At the PET-MAD-S 1.6 (machine-learned potential) level, NiPdAg2O4 (P2/m) (+2% biaxial strain in the (001) plane) shows a V/N of 12.8 Å³/atom.

At the SevenNet-0 (machine-learned potential) level, SrCo2Ge2 (I4/mmm) shows a V/N of 18.0 Å³/atom.

According to GGA-PBEsol, TiMo4Cu (F-43m) has a V/N of 15.9 Å³/atom.

At the GGA-PBEsol level, half-Heusler YNiBi (-1% equibiaxial strain in (001)) shows a V/N of 21.4 Å³/atom.

According to PET-OMAD-S (machine-learned potential), PdCuSb2 (P-3m1) has a V/N of 19.5 Å³/atom.

At the GGA-PBEsol level, Pd3Cd (Pm-3m, cubic) shows a V/N of 15.5 Å³/atom.

According to PET-MAD-S 1.6 (machine-learned potential), SrAgO2 (C2/m, monoclinic) (under uniaxial strain of +2.4% in the [001] direction) has a V/N of 15.6 Å³/atom.

According to r²SCAN, Cs2PtI4Cl2 (C2/m, monoclinic) has a V/N of 39.7 Å³/atom.

According to HSE06+D3(BJ), SnReS4 (R3m, rhombohedral) has a V/N of 19.0 Å³/atom.

At the HSE06+D3 level, ScClBr2 (C2/m, monoclinic) shows a V/N of 30.7 Å³/atom.

At the r2SCAN+D3(BJ) level, Al2S3 (Cm) shows a V/N of 19.4 Å³/atom.

At the HSE level, Ca10CuAg (I4/mmm, tetragonal) (+2.4% equibiaxial strain in (110)) shows a V/N of 38.7 Å³/atom.

According to LDA, Y4PNS2 (P2/m, monoclinic) has a V/N of 18.9 Å³/atom.

At the r2SCAN+rVV10 level, C12H20Si2 (C2221, orthorhombic) shows a V/N of 9.4 Å³/atom.

According to r²SCAN, Y2CuS4 (P21/m, monoclinic) has a V/N of 19.6 Å³/atom.

At the HSE level, In2Al4PSb5 (Cm, monoclinic) (-1.2% equibiaxial strain in (001)) shows a V/N of 29.0 Å³/atom.